Simulation summary

HSE06+D3(BJ) run on C5H12N2S (P2_1/c, no. 14) finished: cell volume V = 715.5 Å³, number of atoms in the cell = 80
r²SCAN run on HfTiO4 (Pca21) finished: cell volume V = 259.9 Å³, number of atoms in the cell = 24
r2SCAN+D3(BJ) run on C2N2Se (Cmce, no. 64) finished: cell volume V = 817.3 Å³, number of formula units Z = 8
PET-OMAD-S (machine-learned potential) run on Al2AsP (P3m1, no. 156) finished: cell volume V = 86.54 Å³, number of formula units Z = 1
r²SCAN run on C2HfZr (P4/mmm, no. 123) finished: cell volume V = 51.12 Å³, number of formula units Z = 1, volume per atom = 12.78 Å³
Tersoff (force field) run on O2Si (C2, no. 5) finished: cell volume V (24 atoms) = 382.3 Å³
r2SCAN+rVV10 run on N3TaTh (R-3c, no. 167) finished: cell volume V (hexagonal axes) = 390.3 Å³, number of formula units Z = 6
PBE run on O6Sc2SrZr (R32, no. 155) finished: cell volume V (hexagonal axes, 30 atoms) = 389.5 Å³, volume per atom = 12.98 Å³
r²SCAN run on HfPd12Sn3 (P4/mmm, no. 123) finished: cell volume V (Z = 1) = 255.4 Å³
r²SCAN run on CdMg3S4 (P-43m, no. 215) finished: cell volume V = 186.6 Å³, number of formula units Z = 1
PET-OMAD-S (machine-learned potential) run on rock-salt HRb finished: cell volume V = 208.9 Å³, number of formula units Z = 4
r2SCAN+rVV10 run on Sb3Te7 (C2) finished: cell volume V (Z = 16) = 5237 Å³
LDA run on CSn (P6_3/mmc, no. 194) finished: cell volume V (4 atoms) = 78.20 Å³
r2SCAN+SOC run on ZrVC (C2/m) finished: cell volume V = 167.6 Å³, number of formula units Z = 4
HSE06 run on Cd2HgS5Zn2 (R3m, no. 160) finished: cell volume V (hexagonal axes) = 699.5 Å³, number of formula units Z = 3, volume per atom = 23.32 Å³
MS2 run on orpiment (As2S3) finished: cell volume V (20 atoms) = 522.0 Å³, volume per atom = 26.10 Å³
r2SCAN+U+rVV10 run on AlBiNi2O6 (Pnma, no. 62) finished: cell volume V = 446.0 Å³, number of atoms in the cell = 40
r²SCAN run on ordered Ni4Zn0.5Hg2.5Ge (Amm2, no. 38) finished: cell volume V (32 atoms) = 455.2 Å³
r²SCAN run on cubic perovskite AgF3Mg finished: cell volume V = 59.80 Å³, number of atoms in the cell = 5
r²SCAN run on Ni3Sb4Th3 (I-43d, no. 220) finished: cell volume V = 889.2 Å³, number of formula units Z = 4
PBEsol run on WMo4 (Fmmm) finished: cell volume V = 308.9 Å³, number of formula units Z = 4
BLYP run on jacobsite (Fe2MnO4) finished: cell volume V (Z = 8) = 621.0 Å³
r²SCAN run on Li3N (P63/m) finished: cell volume V = 82.40 Å³, number of atoms in the cell = 8
r2SCAN+rVV10 run on KP2S6Sb (P2_1, no. 4) finished: cell volume V = 488.0 Å³, number of formula units Z = 2
PBE run on Si4Ti3Zr (Pm, no. 6) finished: cell volume V = 125.5 Å³, number of formula units Z = 1, volume per atom = 15.69 Å³
PET-OMat-S (machine-learned potential) run on AsB3GaPSb2 (Pm, no. 6) finished: cell volume V (Z = 1) = 141.1 Å³, volume per atom = 17.64 Å³
PBEsol run on AlAs2GaInSb (C2, no. 5) finished: cell volume V (Z = 4) = 634.3 Å³, volume per atom = 26.43 Å³
r²SCAN run on NaGaSi2O6 (C2/c) finished: cell volume V = 418.0 Å³, number of formula units Z = 4, volume per atom = 10.45 Å³
GFN1-xTB (tight binding) run on As2Ga4NP (Ama2, no. 40) finished: cell volume V = 649.5 Å³, number of formula units Z = 4
r²SCAN run on Mn2FeWO6 (R3) finished: cell volume V (hexagonal axes, 30 atoms) = 330.3 Å³
MACE-MPA-0 (machine-learned potential) run on BCNb2 (Amm2, no. 38) finished: cell volume V = 88.79 Å³, number of atoms in the cell = 8
r²SCAN run on Al9LaNi (P6_3/mmc, no. 194) finished: cell volume V (Z = 2) = 387.2 Å³